DFT results

With r2SCAN, we obtain for Ca₂MgAu₃Ge₄ [P4̄m2, #115] an interband ε2 (3 eV) of 12 and an interband ε2 (5 eV) of 6.5.
Calculations on TaVRu [P4/nmm, #129] with r2SCAN yield an interband ε2 (0.5 eV) of 82, an interband ε2 (0.75 eV) of 53, an interband ε2 (1 eV) of 42, an interband ε2 (1.25 eV) of 38, an interband ε2 (1.5 eV) of 34 and an interband ε2 (2 eV) of 33.
With r2SCAN, we obtain for Y₃MgN [Pmmm, #47] an interband ε2 (0.5 eV) of 47, an interband ε2 (0.75 eV) of 29, an interband ε2 (1 eV) of 24, an interband ε2 (1.25 eV) of 15, an interband ε2 (1.5 eV) of 13 and an interband ε2 (2 eV) of 17.
With r2SCAN, we obtain for Ni₄Al₃Ge [R3, #146] an interband ε2 (3 eV) of 14 and an interband ε2 (5 eV) of 11.
Calculations on Ba₂AuGa₇ [P4mm, #99] with r2SCAN yield an interband ε2 (3 eV) of 15 and an interband ε2 (5 eV) of 5.6.
Calculations on Ta₄Nb₃W₂ [C2/m, #12] with r2SCAN yield an interband ε2 (3 eV) of 19 and an interband ε2 (5 eV) of 20.
Calculations on YRh₂Ga₃ [Cmcm, #63] with r2SCAN yield an interband ε2 (3 eV) of 10 and an interband ε2 (5 eV) of 9.1.
Calculations on Rh₂Cu₅ [C2/c, #15] with r2SCAN yield an interband ε2 (3 eV) of 13 and an interband ε2 (5 eV) of 5.5.
Calculations on Mn₂NbGa [Fm3̄m, #225] with r2SCAN yield an interband ε2 (3 eV) of 16 and an interband ε2 (5 eV) of 11.
With r2SCAN, we obtain for TiIrZn3 [P21/m] an interband ε2 (3 eV) of 20 and an interband ε2 (5 eV) of 9.2.
With r2SCAN, we obtain for Nb₂IrPd₂ [Immm, #71] an interband ε2 (0.5 eV) of 60, an interband ε2 (0.75 eV) of 32, an interband ε2 (1 eV) of 31, an interband ε2 (1.25 eV) of 29, an interband ε2 (1.5 eV) of 26 and an interband ε2 (2 eV) of 28.
With r2SCAN, we obtain for V₆MnAl [Pm3̄, #200] an interband ε2 (3 eV) of 21 and an interband ε2 (5 eV) of 9.3.
With r2SCAN, we obtain for Ag₂AlS₃ [Imm2, #44] an interband ε2 (0.5 eV) of 14, an interband ε2 (0.75 eV) of 25, an interband ε2 (1 eV) of 7.3, an interband ε2 (1.25 eV) of 3.8, an interband ε2 (1.5 eV) of 0.76 and an interband ε2 (2 eV) of 0.72.
With r2SCAN, we obtain for SrLa2Pd9 [R-3m] an interband ε2 (0.5 eV) of 37, an interband ε2 (0.75 eV) of 42, an interband ε2 (1 eV) of 30, an interband ε2 (1.25 eV) of 31, an interband ε2 (1.5 eV) of 32 and an interband ε2 (2 eV) of 21.
With r2SCAN, we obtain for Sc₄Pd₅Zn [P4/mmm, #123] an interband ε2 (3 eV) of 5.1 and an interband ε2 (5 eV) of 13.
Calculations on Sc₆SnTe₅ [C2/m, #12] with r²SCAN+rVV10 yield an interband ε2 (3 eV) of 6.1 and an interband ε2 (5 eV) of 8.6.
With r2SCAN, we obtain for URuH5 [Immm] an interband ε2 (0.5 eV) of 14, an interband ε2 (0.75 eV) of 7.2, an interband ε2 (1 eV) of 4.2, an interband ε2 (1.25 eV) of 3.6, an interband ε2 (1.5 eV) of 4.2 and an interband ε2 (2 eV) of 3.9.
With r2SCAN, we obtain for ZrTi₄Rh₅ [P4/mmm, #123] an interband ε2 (3 eV) of 19 and an interband ε2 (5 eV) of 13.
With r2SCAN, we obtain for Ba₂Ag₂Au [Amm2, #38] an interband ε2 (3 eV) of 5.2 and an interband ε2 (5 eV) of 4.9.
With r2SCAN, we obtain for UAsSe [P4/nmm, #129] an interband ε2 (3 eV) of 9.0 and an interband ε2 (5 eV) of 10.
Calculations on Zr₂Cu [I4/mcm, #140] with r2SCAN yield an interband ε2 (0.5 eV) of 103, an interband ε2 (0.75 eV) of 69, an interband ε2 (1 eV) of 51, an interband ε2 (1.25 eV) of 48, an interband ε2 (1.5 eV) of 29 and an interband ε2 (2 eV) of 19.
Calculations on Ba2NiRuO6 [Fm-3m] with r²SCAN+U yield an interband ε2 (3 eV) of 5.1 and an interband ε2 (5 eV) of 3.1.
Calculations on LaCu₃Zn [I4mm, #107] with r2SCAN yield an interband ε2 (0.5 eV) of 92, an interband ε2 (0.75 eV) of 73, an interband ε2 (1 eV) of 46, an interband ε2 (1.25 eV) of 32, an interband ε2 (1.5 eV) of 24 and an interband ε2 (2 eV) of 12.
Calculations on Tb3AlC [Pm-3m] with r2SCAN yield an interband ε2 (0.5 eV) of 29, an interband ε2 (0.75 eV) of 22, an interband ε2 (1 eV) of 18, an interband ε2 (1.25 eV) of 17, an interband ε2 (1.5 eV) of 14 and an interband ε2 (2 eV) of 18.
Calculations on Sr₆IrPt [Amm2, #38] with r²SCAN+rVV10 yield an interband ε2 (3 eV) of 5.7 and an interband ε2 (5 eV) of 3.2.
Calculations on PtSnSb [P2₁/c, #14] with r2SCAN yield an interband ε2 (3 eV) of 22 and an interband ε2 (5 eV) of 7.3.
Calculations on Zr4PS5 [C2/m] with r2SCAN yield an interband ε2 (0.5 eV) of 7.4, an interband ε2 (0.75 eV) of 4.9, an interband ε2 (1 eV) of 11, an interband ε2 (1.25 eV) of 8.6, an interband ε2 (1.5 eV) of 11 and an interband ε2 (2 eV) of 9.1.
With r2SCAN, we obtain for CuAgZn₆ [Pmm2, #25] an interband ε2 (3 eV) of 18 and an interband ε2 (5 eV) of 3.2.
With r2SCAN, we obtain for Ag6AuIn2 [C2/m] an interband ε2 (3 eV) of 5.5 and an interband ε2 (5 eV) of 3.4.
With r2SCAN, we obtain for Sc5Sn3Se [P63/mcm] an interband ε2 (3 eV) of 12 and an interband ε2 (5 eV) of 9.3.
With r2SCAN, we obtain for Eu3Ga2 [C2/c] an interband ε2 (3 eV) of 8.2 and an interband ε2 (5 eV) of 6.9.
Calculations on UOTe [P4/nmm, #129] with r2SCAN yield an interband ε2 (0.5 eV) of 13, an interband ε2 (0.75 eV) of 8.7, an interband ε2 (1 eV) of 7.7, an interband ε2 (1.25 eV) of 8.4, an interband ε2 (1.5 eV) of 7.5 and an interband ε2 (2 eV) of 9.7.